{"formula": "Fm-3m TbAs(100) on I4/mcm Ta2B(001)", "xc": "r²SCAN+rVV10", "work of separation [J/m²]": 2.99, "shortest distance across [Å]": 2.89, "contact potential [eV]": -1.06}
{"formula": "Ag2CdZn3Ga2S8", "sg": "P1", "xc": "r2SCAN", "shear modulus [GPa]": 25, "Young's modulus [GPa]": 68}
{"formula": "CsLiThSe3", "sg": "Cmcm", "xc": "r²SCAN+rVV10", "mean Bader charge (Cs) [e]": 0.80, "mean Bader charge (Li) [e]": 0.87, "mean Bader charge (Th) [e]": 2.24, "mean Bader charge (Se) [e]": -1.30}
{"formula": "IrLa2", "sg": "P-3m1", "xc": "r²SCAN+rVV10", "resistivity times mean free path along worst axis [×10⁻¹⁶ Ω m²]": 19.4}
{"formula": "CdCs2I3Cl", "sg": "Immm", "xc": "r2SCAN", "r2SCAN gap without the coupling [eV]": 2.38}
{"formula": "InHf3C", "sg": "Pm-3m", "xc": "r2SCAN", "bulk modulus [GPa]": 152}
{"formula": "Ga4MnBeSe8", "sg": "P-4", "xc": "HSE06", "calculated least direct gap [eV]": 2.69}
{"formula": "P-3m1 Ag2F(10-10) on Pnma Sn2S3(001)", "xc": "r²SCAN+rVV10", "remark": "this method failed a lab check: work of separation", "work of separation [J/m²]": 0.62}
{"formula": "Mg3SSe2", "sg": "Immm", "case": "+2% biaxial strain in the (001) plane", "xc": "SOGGA11", "volume [Å³/atom]": 20.0}
{"formula": "CrSb3Se6S2", "sg": "C2/m", "xc": "PBEsol+DMFT", "largest lasting moment of a d shell in the paramagnet [μB]": 2.736, "largest instantaneous moment of a d shell [μB]": 3.081}
{"formula": "BiAu2Mg3", "sg": "P4/mmm", "xc": "r2SCAN", "electrons per atom (filled shells, Au 5d)": 9.8, "band centre from the Fermi level (filled shells, Au 5d) [eV]": -5.13, "electrons per atom (filled shells, Bi 6s)": 1.9, "band centre from the Fermi level (filled shells, Bi 6s) [eV]": -11.09, "electrons per atom (filled shells, Bi 6p)": 3.8, "band centre from the Fermi level (filled shells, Bi 6p) [eV]": -3.04}
{"formula": "KAl(CO3)2", "sg": "R-3", "case": "at 300 K", "xc": "r2SCAN", "median free path (heat carriers) [nm]": 16, "median speed (heat carriers) [km/s]": 3.3, "median lifetime (heat carriers) [ps]": 4.8}
{"formula": "RhFeYGe2", "sg": "I-4m2", "xc": "r2SCAN", "net magnetic moment [μB/atom]": 0.00}
{"formula": "Ra2GeF8", "sg": "C2/m", "xc": "r2SCAN", "electron mass (at 11° from a) [m_e]": 0.50, "electron mass (along b) [m_e]": 0.51, "electron mass (at 11° from the normal to the ab plane) [m_e]": 0.53}
{"formula": "hafnon (HfSiO4)", "case": "F–vacancy defect pair (FO–VHf)", "xc": "HSE06", "metastable transition level above valence band (0/-1) [eV]": 1.29, "metastable transition level below conduction band (0/-1) [eV]": 5.95, "metastable transition level above valence band (-1/-2) [eV]": 2.12, "metastable transition level below conduction band (-1/-2) [eV]": 5.13, "metastable transition level above valence band (-2/-3) [eV]": 1.73, "metastable transition level below conduction band (-2/-3) [eV]": 5.51}
{"formula": "MgGa2GeN4", "sg": "I-42m", "xc": "BEEF-vdW", "elastic Debye temperature [K]": 619.0}
{"formula": "AuCuCoLa2", "sg": "Cmcm", "xc": "r2SCAN", "volume [Å³/atom]": 24.2}
{"formula": "InY2La", "sg": "I-4m2", "xc": "r2SCAN", "site moments (La) [μB]": 0.35, "site moments (In) [μB]": -0.05}
{"formula": "CeLa2Cs2S6", "sg": "C2/m", "xc": "r²SCAN+rVV10", "distance to the next valence band [eV]": 0.09}
{"formula": "BiMgO5As", "sg": "P-1", "xc": "r2SCAN", "field gradient Vzz (Bi) [×10²¹ V/m²]": -78.2, "field gradient's asymmetry (Bi)": 0.41, "quadrupole coupling size (Bi) [MHz]": 798, "highest NQR line (Bi) [MHz]": 131, "field gradient Vzz (Mg) [×10²¹ V/m²]": 0.85, "field gradient's asymmetry (Mg)": 0.19}
{"formula": "IrSr", "sg": "R-3m", "xc": "r²SCAN+rVV10", "mean Bader basin volume (Sr) [Å³]": 36.3, "mean Bader basin volume (Ir) [Å³]": 29.4}
{"formula": "LiRuO3", "sg": "R3c", "xc": "MACE-MPA-0 (machine-learned potential)", "elastic constant C44 [GPa]": 80.37, "Poisson's ratio (Hill average)": 0.298, "longitudinal speed of sound in a polycrystal [km/s]": 6.709, "transverse speed of sound in a polycrystal [km/s]": 3.599, "elastic Debye temperature [K]": 555.6}
{"formula": "SnCu2Au2", "sg": "I4mm", "case": "neutral Sn-on-Au antisite defect (SnAu) (10-fold site), vs. pure elements, 25 atoms/cell", "xc": "r2SCAN", "formation energy [eV]": 0.53}
{"formula": "C13H15ClN4O3", "sg": "P1", "xc": "r²SCAN+rVV10 shifted to the HSE06 gap", "refractive index at long wavelengths": 1.67, "electronic permittivity": 2.78, "refractive index at 589 nm": 1.70, "birefringence at long wavelengths": 0.223, "birefringence at 589 nm": 0.245, "Abbe number": 33}